Task: estimate the r²SCAN result for an isolated Hf impurity in α-IrSn₄ (remark: it replaces Sn; with a chemical potential of 0.0 eV for the replaced atom).
Answer: solution energy relative to the elemental solute -0.63 eV

Q: What does r²SCAN give for an isolated Cu impurity in orthorhombic CaPdIn₂ (No. 63) (remark: it replaces Pd; with a chemical potential of -1.08 eV for the replaced atom)?
A: The solution energy relative to the elemental solute is 0.15 eV.

Task: estimate the r²SCAN result for an isolated Pd impurity in L10 NiPt (No. 123) (remark: it replaces Pt; with a chemical potential of -0.22 eV for the replaced atom).
Answer: solution energy relative to the elemental solute 0.06 eV

Q: What does r²SCAN give for an isolated Sb impurity in tetragonal SrCo₂Ge₂ (No. 139) (remark: it replaces Ge; with a chemical potential of -0.37 eV for the replaced atom)?
A: The solution energy relative to the elemental solute is -0.27 eV.

Q: What does r²SCAN give for an isolated Y impurity in 211 MAX phase vanadium aluminium carbide (remark: it replaces V; with a chemical potential of -0.86 eV for the replaced atom)?
A: The solution energy relative to the elemental solute is 1.53 eV.

Q: What does r²SCAN give for dilute Se-site N in orthorhombic Zr₃Se (No. 62) (remark: with a chemical potential of -3.17 eV for the replaced atom)?
A: The solution energy relative to the elemental solute is -1.63 eV.

Task: estimate the r²SCAN result for a dilute Se solute in V2C (P-3m1) (remark: it replaces C; with a chemical potential of -1.68 eV for the replaced atom).
Answer: solution energy relative to the elemental solute 2.11 eV

Task: estimate the r²SCAN result for an isolated Hf impurity in alpha-titanium (remark: it replaces Ti).
Answer: solution energy relative to the elemental solute 0.15 eV, heat of solution ΔH_sol at the solubility limit 0.20 eV, solute relaxation volume 5.2 Å³ per solute atom and vacancy–solute binding energy at the most strongly binding neighbor site 0.09 eV

Task: estimate the r²SCAN result for an isolated Cu impurity in monoclinic Mo₃Al₈ (No. 12) (remark: it replaces Al; with a chemical potential of -0.44 eV for the replaced atom).
Answer: solution energy relative to the elemental solute 0.27 eV

Q: What does r²SCAN give for an isolated Cu impurity in tetragonal SrRu₂P₂ (No. 139) (remark: it replaces Ru; with a chemical potential of -1.13 eV for the replaced atom)?
A: The solution energy relative to the elemental solute is 0.54 eV.

Task: estimate the r²SCAN result for an isolated Se impurity in TiSi2-type titanium digermanide (remark: it replaces Ge; with a chemical potential of 0.0 eV for the replaced atom).
Answer: solution energy relative to the elemental solute -0.14 eV

Q: What does r²SCAN give for an isolated Ni impurity in hexagonal Mn₃Sn (remark: it replaces Mn; with a chemical potential of 0.0 eV for the replaced atom)?
A: The solution energy relative to the elemental solute is -0.28 eV.

Task: estimate the r²SCAN result for an isolated Si impurity in cubic Nb₃Al₂C (No. 213) (remark: it replaces Al; with a chemical potential of -0.69 eV for the replaced atom).
Answer: solution energy relative to the elemental solute -0.50 eV

Q: What does r²SCAN give for an isolated Al impurity in tetragonal dicobalt boride (Co₂B) (No. 140) (remark: it replaces Co; with a chemical potential of 0.0 eV for the replaced atom)?
A: The solution energy relative to the elemental solute is -0.53 eV.

Task: estimate the r²SCAN result for dilute S-site C in B1 scandium monosulphide (remark: with a chemical potential of -4.1 eV for the replaced atom).
Answer: solution energy relative to the elemental solute -2.24 eV

Q: What does r²SCAN give for an isolated Cu impurity in η-trimanganese dinitride (remark: it replaces Mn; with a chemical potential of -0.29 eV for the replaced atom)?
A: The solution energy relative to the elemental solute is 0.81 eV.

Task: estimate the r²SCAN result for an isolated Pd impurity in cubic elemental chromium (Cr) (No. 229) (remark: it replaces Cr).
Answer: solution energy relative to the elemental solute 0.44 eV, heat of solution ΔH_sol at the solubility limit 0.74 eV, solute relaxation volume 7.6 Å³ per solute atom and magnetic moment of the solute atom 0.5 μB

Q: What does r²SCAN give for an isolated As impurity in tau4-FeAl₃Si₂ (No. 60) (remark: it replaces Si; with a chemical potential of 0.0 eV for the replaced atom)?
A: The solution energy relative to the elemental solute is 0.00 eV.

Task: estimate the r²SCAN result for an isolated Sn impurity in monoclinic Mn₂Co₂Al₇ (No. 12) (remark: it replaces Al; with a chemical potential of -0.24 eV for the replaced atom).
Answer: solution energy relative to the elemental solute 0.82 eV